First-principles data

Within DFT (r2SCAN), Ag2 O4 Ra1 [I4<sub>1</sub>/a] is found to have a CBM effective mass of 15.00 m0.

Within DFT (r2SCAN), Br3 Cu3 P4 S3 [Pnma] is found to have a CBM effective mass of 3.20 m0.

Tl4Sm3ErS8 [R-3m] was studied in r2SCAN+rVV10, where its CBM effective mass equals 1.10 m0.

Hg1 O1 [P3<sub>2</sub>21] ((10-10)-plane biaxial strain: -0.75%) was studied in r2SCAN-L, where its CBM effective mass equals 1.92 m0.

Within DFT (r2SCAN), In3 Na3 S8 Te1 [R-3m] is found to have a CBM effective mass of 0.47 m0.

Within r2SCAN+rVV10, C3H3InO6 [P63] is found to have a CBM effective mass of 21.00 m0.

Within r2SCAN+rVV10, Cs2PbBr3Cl [Immm] is found to have a CBM effective mass of 0.27 m0.

Within revTPSS, As1 Cu2 K4 Sb1 [Amm2] (-3% uniaxial deformation along [100]) is found to have a CBM effective mass of 0.38 m0.

C<sub>8</sub>H<sub>8</sub>Cl<sub>2</sub>CuNO<sub>2</sub> [P-1] was studied in r2SCAN+rVV10, where its CBM effective mass equals 5.70 m0.

B4 Bi2 Ca1 O10 [P-1] was studied in DFT (r2SCAN), where its CBM effective mass equals 3.80 m0.

Ac1 La1 Se1 Te3 Tl2 [C2/m] ((001)-plane biaxial strain: -1%) was studied in DFT (r2SCAN), where its CBM effective mass equals 0.75 m0.

Cd2 O6 Te1 Zn1 [R3] was studied in DFT (r2SCAN), where its CBM effective mass equals 0.23 m0.

Within r2SCAN+rVV10, C<sub>8</sub>H<sub>18</sub>S<sub>2</sub>Te [C2/c] is found to have a CBM effective mass of 1.90 m0.

Within r2SCAN+rVV10, Br6 Sb1 Y1 [C2] is found to have a CBM effective mass of 1.60 m0.

Within r2SCAN+rVV10, Br6 Ge1 Hg1 K2 [R3] is found to have a CBM effective mass of 0.31 m0.

Cs2PuCl6 [P-3m1] was studied in r2SCAN+rVV10, where its CBM effective mass equals 36.00 m0.